Calculated properties

Crystal  Space group  Case  Theory  Remark  Result
tetragonal FeTa₂Te₆ (iron tantalum telluride)  No. 123  -  r²SCAN+rVV10  -  ρ_calc 8.56 g/cc; formation energy with respect to competing phases 328 meV per atom; cohesive energy per atom 4.07 eV atom⁻¹; total DOS at the Fermi energy 0.53 per eV per atom
monoclinic CaLaScHfO₆  No. 4  -  HSE06  -  computed direct gap Eg^dir 6.10 eV
orthorhombic BaGe₂O₅ (barium digermanate)  No. 64  Al-for-Ge substitution (Al_{Ge}), 8f site at (0, 0.17, 0.82)  r²SCAN with HSE06 band edges  further charges may be stable  E_ZPL (electron capture, initial charge 0) 2.39 eV; lattice relaxation energy for electron capture by the 0 charge state 1.40 eV; average phonon energy for electron capture in charge state 0 58 meV; lower limit on the Huang–Rhys factor for electron capture by a center of charge 0 24.3; luminescence peak if a centre of charge 0 captures an electron radiatively 0.99 eV
Mn2B  I4/mcm  Mo substituting for Mn, 1 in 16  PBEsol  -  substitution energy E_sub 0.80 eV